the RPA on a reaction (on r2SCAN's orbitals) run on rhombohedral H6NiSr in No. 166, reaction: release_H2 finished: ΔE_RPA for H2 evolution = -0.93 eV per molecule